{"compound": "Cu2SiSe3", "space_group": "Cc", "method": "Boltzmann equation in r2SCAN+rVV10", "ratio of the best direction's lattice thermal conductivity to the worst's at 300 K by the Boltzmann equation in r2SCAN": 1.09, "lattice thermal conductivity in its worst direction at 300 K by the Boltzmann equation in r2SCAN [W/(m K)]": 3.79, "mean width of the phonons, as a share of their frequency, at 300 K by the Boltzmann equation in r2SCAN [%]": 3.30, "mean lattice thermal conductivity at 300 K by the Boltzmann equation in r2SCAN [W/(m K)]": 3.94}
{"compound": "AgScV2Te4", "space_group": "R3m", "method": "Boltzmann equation in r2SCAN", "remark": "without scattering by spins", "ratio of the best direction's lattice thermal conductivity to the worst's at 300 K by the Boltzmann equation in r2SCAN": 1.75, "lattice thermal conductivity in its worst direction at 300 K by the Boltzmann equation in r2SCAN [W/(m K)]": 0.69, "mean lattice thermal conductivity at 300 K by the Boltzmann equation in r2SCAN [W/(m K)]": 1.04}